Calculated properties

Calculations on a substitutional Cd impurity at the Ti site (CdTi) in cubic Ti3Cu3O (space group Fd-3m) (1-in-12 replacement) with DFT (r2SCAN) yield a substitution energy E_sub of 1.5 eV.